DFT results

Crystal	Space group	Functional	Remark	Result
MoRh	P4/mmm	HSEsol	-	density of states within about 0.4 eV of the Fermi level 0.417 states/eV per atom; highest zone-centre vibration of the computed cell 245.5 cm⁻¹
MgRu₅Ti₄	P4/mmm	DFT (r2SCAN)	metallic, and in good metals electrons carry most of the heat	bulk over shear modulus 1.96; longitudinal sound speed 6.30 km/s; transverse sound speed 3.47 km/s; mean sound speed 3.87 km/s; Debye temperature 472 K; minimum lattice thermal conductivity 1.2 W/(m K)